Calculated properties

## Co₂BeSi (Fm3̄m), H at an interstitial site
r2SCAN meta-GGA results
remark: in a cell of 16 atoms
E_b of one added H atom: -1.41 eV
volume change on inserting one H atom: 4.0 Å^3

## VMoC (P3m1), H at an interstitial site
r2SCAN meta-GGA results
E_b of one added H atom: 0.13 eV
volume change on inserting one H atom: 2.5 Å^3
change in total magnetic moment of the cell on adding one H atom: 0.00 Bohr magnetons